{"compound": "YScTa2O8", "space_group": "P1", "method": "MACE-MPA-0 (machine-learned potential)", "unit-cell volume [Å³]": 145.9, "number of formula units Z": 1}
{"compound": "NaCa3La3Cd6As6Se5", "space_group": "P3m1", "method": "r²SCAN", "unit cell volume [Å³]": 648.7, "number of formula units Z": 1}
{"compound": "Ti2Mo3Al", "space_group": "P-3m1", "method": "r²SCAN", "unit cell volume (Z = 1) [Å³]": 92.88}
{"compound": "MgAlSbTe", "space_group": "Pca21", "method": "r2SCAN+rVV10", "unit cell volume (32 atoms) [Å³]": 999.0}
{"compound": "ScGaAl3N5", "space_group": "Imm2", "method": "LDA", "unit cell volume [Å³]": 221.5, "number of formula units Z": 2}
{"compound": "Ge2TeS", "space_group": "P21/m", "method": "r²SCAN", "unit cell volume [Å³]": 202.0, "number of formula units Z": 2}
{"compound": "HfMoWTiO8", "space_group": "Pm", "method": "GGA-PBEsol", "unit cell volume [Å³]": 135.9, "number of formula units Z": 1}
{"compound": "TaVO5", "space_group": "P-1", "method": "GGA-PBEsol", "volume of the conventional unit cell [Å³]": 154.5, "number of atoms in the cell": 14}